DFT results

Ta5Mo (space group Cmmm) by PET-OMAD-S (machine-learned potential) -> lowest optical-branch frequency at the BZ center (negative for an imaginary mode) 77.45 cm^-1
ScHfCo4 (space group F-43m) by PET-OMat-S (machine-learned potential) -> lowest optical-branch frequency at the BZ center (negative for an imaginary mode) 121.6 cm^-1
lead metaniobate (space group C2/m) by SOGGA -> lowest optical-branch frequency at the BZ center (negative for an imaginary mode) 55.97 cm^-1
YTi2InC (space group P4/mmm) by SOGGA -> lowest optical-branch frequency at the BZ center (negative for an imaginary mode) 87.74 cm^-1
ordered Ga0.75Al0.25P (space group P3m1) by r²SCAN -> lowest optical-branch frequency at the BZ center (negative for an imaginary mode) 67.87 cm^-1, mean phonon thermal conductivity κ_ph at a temperature of 300 K 64.00 W/(m K), phonon thermal conductivity κ_ph in the plane normal to c at 300 K 71.00 W/(m K), κ_l,avg (300 K, no isotope scattering) 66.44 W/(m K)
Mg6PbO8 (space group Fm-3m) by PBEsol -> lowest optical-branch frequency at the BZ center (negative for an imaginary mode) 143.4 cm^-1, orientationally averaged electronic relative permittivity ε_r,∞ 3.640, zero-frequency electronic refractive index (directional average) 1.908, optical birefringence (extraordinary minus ordinary) 0.000
ordered ZnSi0.5Ge0.5P0.5As1.5 (space group P1) by PET-OMat-S (machine-learned potential) -> lowest optical-branch frequency at the BZ center (negative for an imaginary mode) 79.11 cm^-1
La3YO6 (space group P3m1) by HSE06 -> lowest optical-branch frequency at the BZ center (negative for an imaginary mode) 63.46 cm^-1
InSe (space group C2/m), -3% uniaxial strain along [001] by rVV10 (remark: doubtful: it relaxed to a cell whose proportions differ from the given one's by over 8%) -> lowest optical-branch frequency at the BZ center (negative for an imaginary mode) 47.27 cm^-1
Ca2CdBi2 (space group Cmc21) by r²SCAN -> lowest optical-branch frequency at the BZ center (negative for an imaginary mode) 39.95 cm^-1
In6P3AsSb2 (space group P3m1), ε_[1-100] = -1.5%, uniaxial by PET-OMat-S (machine-learned potential) -> lowest optical-branch frequency at the BZ center (negative for an imaginary mode) 24.80 cm^-1
MoRu2Ni (space group P4/mmm) by MACE-MPA-0 (machine-learned potential) -> lowest optical-branch frequency at the BZ center (negative for an imaginary mode) 92.87 cm^-1
Nb4InC2Se (space group P-6m2) by SevenNet-l3i5 (machine-learned potential) -> lowest optical-branch frequency at the BZ center (negative for an imaginary mode) 53.40 cm^-1
Au4Ga3 (space group I4/mmm), with the lattice vectors of Au4Al3 by PET-OMat-S (machine-learned potential) -> lowest optical-branch frequency at the BZ center (negative for an imaginary mode) 27.85 cm^-1
Cu2CdPbS2Te2 (space group Fmm2), under 2 GPa by LDA -> lowest optical-branch frequency at the BZ center (negative for an imaginary mode) 41.67 cm^-1
HfZr2C3 (space group P3m1), (0001) biaxial strain, ε = -1.6% by r²SCAN -> lowest optical-branch frequency at the BZ center (negative for an imaginary mode) 66.51 cm^-1
CdZrGeO5 (space group C2/c) by HSE06 -> lowest optical-branch frequency at the BZ center (negative for an imaginary mode) -38.41 cm^-1
PbSnSSe (space group R3m) by vdW-DF2 -> lowest optical-branch frequency at the BZ center (negative for an imaginary mode) 24.03 cm^-1
LaTaO4 (space group I41/a), +2.4% biaxial strain in the (001) plane by PET-OMat-S (machine-learned potential) -> lowest optical-branch frequency at the BZ center (negative for an imaginary mode) 78.02 cm^-1
Ca2PdIn (space group P4/mmm) by PBEsol -> lowest optical-branch frequency at the BZ center (negative for an imaginary mode) 69.54 cm^-1
Ti3GaAl2 (space group Cmmm) by PET-OMAD-S (machine-learned potential) -> lowest optical-branch frequency at the BZ center (negative for an imaginary mode) 163.9 cm^-1
NaO2F2 (space group C2/m) by PBEsol -> lowest optical-branch frequency at the BZ center (negative for an imaginary mode) 24.79 cm^-1
ordered SnCdS0.5TeSe0.5 (space group Pm), with the lattice vectors of Sn2Ge2STe2Se by rVV10 -> lowest optical-branch frequency at the BZ center (negative for an imaginary mode) 23.42 cm^-1